Formula & Symmetry & Case & Functional & Remark & Result \\
\hline
K$_{2}$SnCl$_{4}$·H$_{2}$O & #62 & - & r²SCAN & - & frequency of the strongest IR mode 3574 cm⁻¹; maximum IR mode intensity 892 km/mol; total infrared absorption intensity 3307 km/mol; maximum polar LO phonon wavenumber 3723 cm⁻¹ \\
MoTi$_{5}$C$_{4}$Si$_{2}$ & #156 & - & HSE & - & theoretical E$_{g}$ 0.00 eV \\
Zr3S & I-4 & - & r²SCAN & - & CIELAB lightness 80; color coordinate a* 0.00; b* coordinate in CIELAB colour space 2; C* value in CIELAB color space 2 \\
Ba$_{3}$LaRu$_{2}$O$_{9}$ & #194 & - & r²SCAN & - & B$_{0}$ 116 GPa \\
Co$_{2}$SiO$_{4}$ & #62 & - & r2SCAN+U & - & Co 3d orbital occupancy per atom 7.2; centre of gravity of the occupied Co 3d states with respect to the top of the valence band -2.76 eV; Si 3p orbital occupancy per atom 0.9; centre of gravity of the occupied Si 3p states with respect to the top of the valence band -5.50 eV; O 2p orbital occupancy per atom 5.2; centre of gravity of the occupied O 2p states with respect to the top of the valence band -3.98 eV \\
TaB & Cmcm & holes & r2SCAN + SOC & The undoped crystal's own electrons and holes change the coefficient by 10 μV/K or more up to 10²¹ per cm³ at 300 K, up to 10²¹ at 600 K and up to 10²¹ at 900 K, and the second set's often at heavier doping and lower temperature too. Those values, of which some even have their sign reversed, hang on the overlap, and on giving electrons and holes the same relaxation time. r2SCAN can close a real gap. HSE06 gives these bands no gap & Seebeck coefficient at 600 K and a carrier concentration of 1e+18 cm⁻³ -25 μV/K; Seebeck coefficient at 600 K and a carrier concentration of 1e+19 cm⁻³ -25 μV/K; Seebeck coefficient at 600 K and a carrier concentration of 1e+20 cm⁻³ -25 μV/K; Seebeck coefficient at 600 K and a carrier concentration of 1e+21 cm⁻³ -26 μV/K \\
Y6Si2Te3Se & C2/m & - & r2SCAN+rVV10 & - & Y–Si nearest-neighbor distance 2.79 Å; Y–Se nearest-neighbor distance 2.93 Å; Y–Te nearest-neighbor distance 3.08 Å \\
ordered Hf$_{0.5}$Zr$_{0.5}$O$_{2}$ & #7 & Si$_{Hf}$-Ga$_{Hf}$ complex, alloy with ordered site occupancy & PBE0 & the host may rearrange around Ga_Hf–Si_Hf(+1) & (1+/0) donor level above the valence band 0.98 eV \\
Ir$_{4}$RhAl$_{5}$(110) surface & #123 & t$_{film}$ = 6.3 Å & LDA & - & electron work function 5.15 eV \\
CaCoN & #131 & - & r²SCAN & - & Co–N nearest-neighbor distance 1.78 Å; Ca–N nearest-neighbor distance 2.51 Å \\
Mn$_{2}$Co$_{4}$SiGe & #123 & - & r²SCAN & - & cell volume per atom 11.2 Å3/atom \\
NdBiI6 & C2 & - & r2SCAN+rVV10 & - & ΔE$_{f}$ -1.06 eV per atom \\
NbCuSi & #139 & - & r²SCAN & - & interband ε$_{2}$ at 0.5 eV 38; interband ε$_{2}$ at 0.75 eV 44; interband ε$_{2}$ at 1 eV 45; interband ε$_{2}$ at 1.25 eV 34; interband ε$_{2}$ at 1.5 eV 26; interband ε$_{2}$ at 2 eV 20 \\
LaAl$_{2}$Si$_{2}$ & #164 & - & r²SCAN & - & near-Fermi-level density of states (DOS, window half-width ≈ 0.2 eV) 0.365 states/eV per atom \\
RbTlS & #160 & Ba$_{Rb}$ center, sublattice concentration 1/12 & WC & - & cell spin magnetic moment 1 Bohr magnetons; maximum local spin moment 0.214 Bohr magnetons \\
MgGa$_{2}$Te$_{4}$ & #97 & at 4 gigapascals & GGA-PBEsol & - & cell volume per atom 25.9 Å3/atom \\